Calculated properties

Crystal, Symmetry, Method, Rise of the highest Raman-active line for 1% of linear compression [cm⁻¹]
Nb2Si, I4/mcm, DFT (r2SCAN), 16.8